Simulation summary

chromium monophosphide (CrP) (I4/mmm) by DFT-LDA => volume of the conventional unit cell 51.62 Å³, number of atoms in the cell 4
SnYSbO6 (P321) by HSE06 hybrid DFT => volume of the conventional unit cell (Z = 3) 342.4 Å³, volume per atom 12.68 Å³
dipotassium peroxide (KO) (P4_2/mnm) by DFT (PBEsol) (remark: doubtful: two programs disagree under PBEsol) => volume of the conventional unit cell 167.8 Å³, number of atoms in the cell 8, volume per atom 20.97 Å³
Pd2Te (P6_3/mmc) by r²SCAN-L => volume of the conventional unit cell 119.4 Å³, number of formula units Z 2
Al2MgTe4 (I-4) by HSE06 hybrid DFT => volume of the conventional unit cell 458.8 Å³, number of formula units Z 2, volume per atom 32.77 Å³
Ta2W3Re (Cmm2) by optB88-vdW => volume of the conventional unit cell (Z = 2) 198.0 Å³
CsSnClI2 (P4/mmm) by DFT (PBEsol) => volume of the conventional unit cell 210.1 Å³, number of atoms in the cell 5
ZnAg2GeTe4 (I-4) by r2SCAN meta-GGA => volume of the conventional unit cell 488.3 Å³, number of formula units Z 2
Ti (P6/mmm) by GFN1-xTB (tight binding) => volume of the conventional unit cell 54.79 Å³, number of atoms in the cell 3
tungsten tetraboride (WB4) (P6_3/mmc) by SevenNet-l3i5 (machine-learned potential) => volume of the conventional unit cell (Z = 2) 84.77 Å³
NbCuCs2Se4 (Fddd) by HSE06+D3 => volume of the conventional unit cell (64 atoms) 2008 Å³, volume per atom 31.37 Å³
NiAl3S6 (R-3) by PET-OMat-S (machine-learned potential) => volume of the conventional unit cell (hexagonal axes) 524.6 Å³, number of formula units Z 3, volume per atom 17.49 Å³
ZnAuAgPd2 (Cmcm) by DFT (PBEsol) => volume of the conventional unit cell 301.5 Å³, number of atoms in the cell 20
Ag2HgSnTe2S2 (C2) by r2SCAN meta-GGA => volume of the conventional unit cell (Z = 2) 461.6 Å³, volume per atom 28.85 Å³
HgHfPd (P4/nmm) by BEEF-vdW => volume of the conventional unit cell 124.6 Å³, number of atoms in the cell 6
Cs2LiSbI4Br2 (Pm) by DFT (PBE) => volume of the conventional unit cell (10 atoms) 449.4 Å³, volume per atom 44.94 Å³